Simulation summary

GeAsSe (Pnna, no. 52), V_Ge defect, site 4c at 0.25 0 0.23, in the growth that favours it most | r²SCAN+rVV10 with HSE06 band edges (remark: further charges may be stable) | energy of formation for net charge +2 with the electron chemical potential at the VBM 1.78 eV | energy of formation for net charge +1 with the electron chemical potential at the VBM 1.54 eV | energy of formation for net charge 0 with the electron chemical potential at the VBM 2.17 eV | energy of formation for net charge -1 with the electron chemical potential at the VBM 3.01 eV | energy of formation for net charge -2 with the electron chemical potential at the VBM 4.63 eV
RaSrSiS4 (P21/m) | r²SCAN+rVV10 | average partial charge on radium by Bader partitioning 1.57 e | average partial charge on strontium by Bader partitioning 1.56 e | average partial charge on silicon by Bader partitioning 2.71 e | average partial charge on sulfur by Bader partitioning -1.46 e
Ir2Si (Fm-3m, no. 225) | SCAN | V/N 14.3 Å^3/atom
yttrium molybdate (Pba2, no. 32) | r²SCAN | Fröhlich polaron constant α of conduction electrons 4.78 | electron polaron binding energy 290 meV | electron effective mass including polaronic renormalisation 8.7 m_e | average ħω_LO 57 meV
Ti2Pd5Pt (Pbam, no. 55) | r²SCAN | ωp 2.50 eV | rms Fermi velocity ⟨v_F²⟩^(1/2) 3.52 ×10⁵ m/s | resistivity–mean free path product (ρλ) 34.0 ×10⁻¹⁶ Ω m² | minimum plasma energy ħω_p 2.42 eV | maximum Drude plasma frequency 2.62 eV | ρλ along the most favorable axis 32.3 ×10⁻¹⁶ Ω m²
CuBO2 (I-42d, no. 122), (110) face, 9.1 Å film | HSE06 | surface EA 2.80 eV
RbVOF4 (P21/c) | r²SCAN | distance to the convex hull 0.0 meV per atom | energy of cohesion 4.75 eV per atom | density 3.48 g cm⁻³
LaZnInS3 (Pnma, no. 62) | r²SCAN | hole effective mass along the c axis 0.59 m_e | effective hole mass parallel to b 0.74 m_e | a-axis hole effective mass 0.86 m_e
SrSnS2 (Pm, no. 6) | HSE06 | calculated Eg^dir 1.04 eV
AgNi2In (P63/mmc, no. 194), on the lattice of MgNi2In | WC | calculated band gap 0.00 eV
Hf3ZnC2 (P63/mmc) | r²SCAN | L* value 69 | colour parameter a* 12 | CIE b* 5 | CIE 1976 a,b chroma 13
Mn2ScTaO6 (P21/c, no. 14) | HSE06 | calculated band gap 4.29 eV